First-principles data

a (101)-oriented CuAu-I-type MnPd surface was studied in r²SCAN, where its r²SCAN adsorption energy of CO equals -1.167 eV.